First-principles data

1. GaAl3N4 (P3m1, trigonal): r2SCAN unit-cell volume 85.21 Å³, number of formula units Z 1
2. hcp iridium: r2SCAN unit-cell volume (2 atoms) 28.71 Å³, volume per atom 14.36 Å³
3. wurtzite cadmium monoxide: MACE-MPA-0 (machine-learned potential) unit-cell volume 68.14 Å³, number of atoms in the cell 4, volume per atom 17.03 Å³
4. Cu2MoTe4 (I-42m, tetragonal): r2SCAN+rVV10 unit-cell volume (14 atoms) 385.8 Å³, volume per atom 27.56 Å³
5. Ba2HgBr6 (P31m, trigonal): r2SCAN+rVV10 unit-cell volume 304.1 Å³, number of formula units Z 1
6. Ba2Pd3Ag8Cd6 (R-3m, rhombohedral): r2SCAN unit-cell volume (hexagonal axes, 57 atoms) 1208 Å³
7. Bi12SiO20 (I23): revPBE+D3 unit-cell volume 1032 Å³, number of atoms in the cell 66, volume per atom 15.63 Å³
8. Hf2CoGa8 (P4/mmm, tetragonal): r2SCAN unit-cell volume 176.7 Å³, number of formula units Z 1
9. Bi3TeS2 (P-3m1): r2SCAN+rVV10 unit-cell volume (Z = 2) 358.0 Å³
10. C6P2O5 (C2, monoclinic): r2SCAN+rVV10 unit-cell volume (26 atoms) 312.3 Å³
11. Mg2Ag5Zn2 (P-6m2): r2SCAN unit-cell volume (9 atoms) 152.4 Å³
12. TaNbVIr3Ge3 (Imm2, orthorhombic): r2SCAN unit-cell volume (18 atoms) 312.1 Å³
13. W3O8 (Cmmm, orthorhombic): PBE unit-cell volume 258.4 Å³, number of atoms in the cell 22, volume per atom 11.74 Å³
14. K5O (Cmcm, orthorhombic): r2SCAN unit-cell volume (24 atoms) 1230 Å³, volume per atom 51.24 Å³
15. CoAg (Pm-3m, cubic): PBEsol unit-cell volume (2 atoms) 27.64 Å³
16. Ga24GeSi5O48 (P2/m): r2SCANh unit-cell volume 812.8 Å³, number of atoms in the cell 78
17. RbNaPb2SbAs (Cm): r2SCAN0 unit-cell volume 813.4 Å³, number of formula units Z 4
18. MgPb2SnSe2S2 (P2/m, monoclinic): LC-ωPBE unit-cell volume (8 atoms) 199.9 Å³
19. ordered Hf0.5Zr0.5S2 (P2/m, monoclinic): SevenNet-l3i5+D3(BJ) (machine-learned potential) unit-cell volume (6 atoms) 133.4 Å³
20. ordered InAs0.5Sb0.5 (P3m1, trigonal): PBEsol unit-cell volume (4 atoms) 125.6 Å³
21. Cs2AuCl (Cmcm, orthorhombic): r2SCAN unit-cell volume (16 atoms) 674.2 Å³
22. C5H7Cl2N5 (Pnma): r2SCAN+D3(BJ)+SOC unit-cell volume 806.2 Å³, number of atoms in the cell 76
23. La3TeI7 (P3m1): optB86b-vdW unit-cell volume 498.0 Å³, number of atoms in the cell 11
24. LuY8Mn7O24 (P-1, triclinic): r2SCAN+U unit-cell volume 464.4 Å³, number of formula units Z 1
25. Rb3KIn4Sb4H4 (R3m, rhombohedral): HSE06 unit-cell volume (hexagonal axes) 1466 Å³, number of formula units Z 3, volume per atom 30.55 Å³
26. alpha-anhydrous magnesium chloride (R-3m, rhombohedral): BLYP+D3(BJ) unit-cell volume (hexagonal axes, Z = 3) 194.9 Å³, volume per atom 21.65 Å³
27. Ni4In5 (I4/mmm): HISS unit-cell volume 298.2 Å³, number of atoms in the cell 18
28. vanadium(IV) carbide (Immm, orthorhombic): GFN1-xTB (tight binding) unit-cell volume 35.04 Å³, number of atoms in the cell 4
29. IrAl2 (P-62m, hexagonal): LAK unit-cell volume (Z = 3) 130.9 Å³
30. BaSn2Bi2 (R-3m, rhombohedral): r2SCAN+rVV10 unit-cell volume (hexagonal axes) 533.7 Å³, number of atoms in the cell 15
31. CdSnO2 (Pmn21, orthorhombic): rev-vdW-DF2 unit-cell volume (8 atoms) 126.2 Å³, volume per atom 15.77 Å³
32. CaScAg2Ge2 (P-3m1, trigonal): MACE-MPA-0 (machine-learned potential) unit-cell volume (6 atoms) 125.1 Å³